We ran HSE06 on Li₂RhOsO₆ (space group R3) and found that its max abs(m) in Os atomic spheres is 0.58 μ_B.